Calculated properties

monoclinic BaV<sub>4</sub>O<sub>9</sub> in P2/c, monoclinic by r²SCAN+U -> theoretical density 4.78 g cm⁻³, signed distance to the hull of all other phases (positive above) 4 meV per atom
cubic beryllium oxide (BeO) in Fm-3m, cubic by DFT-PBEsol -> theoretical density 3.499 g cm⁻³, ⟨d<sub>NN</sub>⟩ 1.811 Å, a 3.621 Å, shortest distance between beryllium and a neighbouring atom 1.811 Å [experimental value: BeO (alpha, P63mc): density = 3.03 g/cm³ (300 K)]
rhombohedral MgMn<sub>2</sub>TiO<sub>6</sub> in R3, rhombohedral by r²SCAN+U -> theoretical density 4.48 g cm⁻³
tetragonal Pd<sub>2</sub>Bi in I4/mmm, tetragonal by DFT-r2SCAN -> theoretical density 12.56 g cm⁻³, signed distance to the hull of all other phases (positive above) 31 meV per atom, E<sub>coh</sub> 3.73 eV/atom, DOS at the Fermi level 0.39 per eV per atom
tetragonal bismuth oxyfluoride (BiOF) in P4/nmm, tetragonal by DFT-PBE -> theoretical density 9.80 g cm⁻³, signed distance to the hull of all other phases (positive above) 171 meV per atom, E<sub>coh</sub> 3.90 eV/atom [experimental value: density = 9 g/cm³ (zavaritskite, measured specific gravity)]
rhombohedral RbLuSe<sub>2</sub> in R-3m, rhombohedral by DFT-PBE -> theoretical density 5.79 g cm⁻³, signed distance to the hull of all other phases (positive above) -152 meV per atom, E<sub>coh</sub> 4.23 eV/atom
cubic Nb<sub>3</sub>Ni in Pm-3m, cubic by DFT-PBEsol -> theoretical density 8.834 g cm⁻³, ⟨d<sub>NN</sub>⟩ 2.820 Å, a 3.988 Å, Nb-site bond length averaged over the 12 nearest neighbours 2.820 Å [experimental value: a = 4.11 Å (L1_2, metastable phase)]
Pt5ZnSi in P4/mmm by DFT-r2SCAN -> theoretical density 16.73 g cm⁻³, E<sub>coh</sub> 5.46 eV/atom, DOS at the Fermi level 0.60 per eV per atom
Tl2Mg2Te3 in P-3m1 by r²SCAN+rVV10 -> theoretical density 6.12 g cm⁻³, E<sub>coh</sub> 2.92 eV/atom
Li4MoO5 in I4 by DFT-r2SCAN -> theoretical density 3.82 g cm⁻³, signed distance to the hull of all other phases (positive above) 32 meV per atom, E<sub>coh</sub> 4.88 eV/atom
orthorhombic ZrTiN in Imma, orthorhombic by DFT-r2SCAN -> theoretical density 5.83 g cm⁻³, E<sub>coh</sub> 6.47 eV/atom, DOS at the Fermi level 0.487 per eV per atom
monoclinic Hg<sub>3</sub>VS<sub>2</sub>F<sub>6</sub> in C2/m, monoclinic by r²SCAN+rVV10 -> theoretical density 6.51 g cm⁻³, signed distance to the hull of all other phases (positive above) -20 meV per atom, E<sub>coh</sub> 3.42 eV/atom
monoclinic Ba<sub>2</sub>Sb<sub>2</sub>HF in Pm, monoclinic by r²SCAN+rVV10 -> theoretical density 5.11 g cm⁻³, signed distance to the hull of all other phases (positive above) 103 meV per atom, E<sub>coh</sub> 3.81 eV/atom, DOS at the Fermi level 0.05 per eV per atom
NdCo2Ru2B4 in P-4 by r²SCAN+rVV10 -> theoretical density 8.17 g cm⁻³, signed distance to the hull of all other phases (positive above) 10 meV per atom, DOS at the Fermi level 0.32 per eV per atom
tetragonal PbThV<sub>2</sub>O<sub>8</sub> in I-4, tetragonal by DFT-r2SCAN -> theoretical density 6.93 g cm⁻³, signed distance to the hull of all other phases (positive above) 8 meV per atom, E<sub>coh</sub> 6.22 eV/atom
orthorhombic Ba<sub>2</sub>PdRhN<sub>2</sub> in Pmmm, orthorhombic by DFT-r2SCAN -> theoretical density 6.81 g cm⁻³, signed distance to the hull of all other phases (positive above) 57 meV per atom, E<sub>coh</sub> 4.43 eV/atom, DOS at the Fermi level 0.40 per eV per atom
Li7Pt2As3 in P3m1 by DFT-r2SCAN -> theoretical density 6.65 g cm⁻³, E<sub>coh</sub> 3.30 eV/atom, DOS at the Fermi level 0.22 per eV per atom
monoclinic K<sub>2</sub>ScInSe<sub>4</sub> in P2/m, monoclinic by r²SCAN+rVV10 -> theoretical density 4.33 g cm⁻³, signed distance to the hull of all other phases (positive above) 55 meV per atom, E<sub>coh</sub> 3.88 eV/atom
Na4SiS4 in P-421c by DFT-PBE -> theoretical density 2.00 g cm⁻³, E<sub>coh</sub> 3.43 eV/atom
cubic thallium(I) oxide (Tl<sub>2</sub>O) in Fm-3m, cubic by DFT-PBE -> theoretical density 9.77 g cm⁻³, signed distance to the hull of all other phases (positive above) 325 meV per atom, E<sub>coh</sub> 2.62 eV/atom, DOS at the Fermi level 0.16 per eV per atom [experimental value: Tl2O (R-3m): cohesive energy = 2.69 eV per atom (heats of formation); Tl2O (rhombohedral, R-3m): density = 10.36 g/cm³]
YPd2Ge2 in I4/mmm by DFT-r2SCAN -> theoretical density 8.15 g cm⁻³, signed distance to the hull of all other phases (positive above) -22 meV per atom, E<sub>coh</sub> 4.85 eV/atom, DOS at the Fermi level 0.47 per eV per atom
trigonal PbInSbSe<sub>3</sub> in P3m1, trigonal by r²SCAN+rVV10 -> theoretical density 6.85 g cm⁻³, signed distance to the hull of all other phases (positive above) 125 meV per atom, E<sub>coh</sub> 3.20 eV/atom, DOS at the Fermi level 0.01 per eV per atom
AgTe3 in Im-3m by r²SCAN+rVV10 -> theoretical density 7.24 g cm⁻³, signed distance to the hull of all other phases (positive above) 15 meV per atom, E<sub>coh</sub> 2.66 eV/atom, DOS at the Fermi level 0.63 per eV per atom
Na2CrF4 in P21/c by r²SCAN+rVV10 -> theoretical density 3.33 g cm⁻³, signed distance to the hull of all other phases (positive above) 91 meV per atom, E<sub>coh</sub> 4.25 eV/atom
hexagonal scandium oxyhydroxide (ScO(OH)) in P6<sub>3</sub>mc, hexagonal by r²SCAN+rVV10 -> theoretical density 3.11 g cm⁻³, signed distance to the hull of all other phases (positive above) 46 meV per atom, E<sub>coh</sub> 5.87 eV/atom [experimental value: ScO(OH) (orthorhombic, Cmcm): density = 3020 kg/m³, or 3.02 g/cm³]
rocksalt holmium monoselenide by DFT-r2SCAN -> theoretical density 8.75 g cm⁻³, signed distance to the hull of all other phases (positive above) 8 meV per atom, DOS at the Fermi level 0.46 per eV per atom
tetragonal KNa<sub>2</sub>BP<sub>2</sub> in I4/mmm, tetragonal by DFT-r2SCAN -> theoretical density 1.70 g cm⁻³, signed distance to the hull of all other phases (positive above) 22 meV per atom, E<sub>coh</sub> 3.14 eV/atom
m-lithium zirconate by r²SCAN+rVV10 -> theoretical density 4.24 g cm⁻³, signed distance to the hull of all other phases (positive above) -22 meV per atom, E<sub>coh</sub> 5.96 eV/atom [experimental value: density = 4.15 g/cm³]
monoclinic K<sub>4</sub>AuBi<sub>3</sub> in C2, monoclinic, non-spin-polarized by r²SCAN+rVV10 -> theoretical density 5.41 g cm⁻³, E<sub>coh</sub> 2.33 eV/atom
cubic copper(II) sulfide (CuS) in F-43m, cubic by r²SCAN+rVV10 -> theoretical density 4.66 g cm⁻³, signed distance to the hull of all other phases (positive above) 16 meV per atom, E<sub>coh</sub> 3.88 eV/atom, DOS at the Fermi level 0.81 per eV per atom [experimental value: CuS (P63/mmc): cohesive energy = 670.2 kJ/mol (298.15 K, atomisation enthalpy at 298 K); CuS (covellite, P63/mmc): density = 4.7 g/cm³]
monoclinic LuCBr in C2/m, monoclinic by r²SCAN+rVV10 -> theoretical density 7.38 g cm⁻³, signed distance to the hull of all other phases (positive above) 62 meV per atom, E<sub>coh</sub> 5.83 eV/atom, DOS at the Fermi level 0.21 per eV per atom
trigonal Ti<sub>3</sub>FeCo<sub>2</sub> in P-3m1, trigonal by DFT-r2SCAN -> theoretical density 6.61 g cm⁻³, signed distance to the hull of all other phases (positive above) -4 meV per atom, E<sub>coh</sub> 5.05 eV/atom, DOS at the Fermi level 0.50 per eV per atom